Computed values

CaMgV2O4 (#166) / r²SCAN / net magnetic moment: 0.00 μB/formula unit
MoGeO4 (#47) / HSE06 (remark: another spin order may be lower) / total magnetic moment per formula unit: 0.68 μB
MgHfN2 (I41/amd) / r2SCAN+rVV10 / magnetic moment per formula unit: 0.00 μB
La4CeP5 (#87) / r2SCAN+rVV10 / total spin moment: 0.00 μB per formula unit
Hf2CrPt (P4/mmm) / r²SCAN / magnetic moment: 0.78 μB/formula unit
Li8VO6 (#148) / LDA / net magnetic moment: 1.00 μB per formula unit
Ir2VAl (#225) / r²SCAN / total magnetic moment: 0.00 μB per formula unit
Rb3SbAs6 (#160) / r²SCAN / total spin moment per formula unit: 0.00 μB
Co2ReCrO6 (R3) / PBE+U (remark: another spin order may be lower) / total magnetic moment: 1.0 μB/formula unit
AuP2 (#15) / r2SCAN+rVV10 / total magnetic moment per formula unit: 0.00 μB
CoV3S6 (#182) / r²SCAN / net magnetic moment: 0.00 μB/formula unit
TiInF6 (R-3m) / r²SCAN (remark: another spin order may be lower) / magnetic moment: 0.86 μB per formula unit
Ni3Pd (#25) / WC / total magnetic moment: 2.26 μB/formula unit
Ag3Se4Cl (#160) / r²SCAN / total spin moment: 0.00 μB per formula unit
GdNiGa4 (#63) / r2SCAN+rVV10 / total spin moment: 0.00 μB/formula unit
Ta2MnAu9 (P4/mmm) / r2SCAN+SOC (remark: another spin order may be lower) / total spin moment per formula unit: 4.40 μB